First-principles data

Task: estimate the PET-MAD-S 1.6 (machine-learned potential) result for MgS16W4Zn3 in C2.
Answer: unit cell volume (48 atoms) 1040 Å³

Q: What does DFT (PBEsol) give for BiOF in R-3m?
A: The unit cell volume (hexagonal axes) is 275.5 Å³, the number of atoms in the cell is 18 and the volume per atom is 15.30 Å³.